DFT results

melt-quenched amorphous Si$_{0.69}$Al$_{0.25}$La$_{0.06}$O$_{0.651}$N$_{0.796}$ | r2SCAN+rVV10 (remark: a learned potential made the glass) | volumetric mass density: 3.174 g/cm³ | elastic modulus: 163.402 GPa | cation coordination number (mean): 4.248 | mean nearest-neighbour bond distance: 1.833 Å | energy of formation: -1.957 eV/atom
IrPSi (space group Pmn2$_1$) | r²SCAN | ρ$_{calc}$: 9.16 g/cm³ | energy relative to competing phases: 82 meV/atom | cohesive energy: 5.70 eV/atom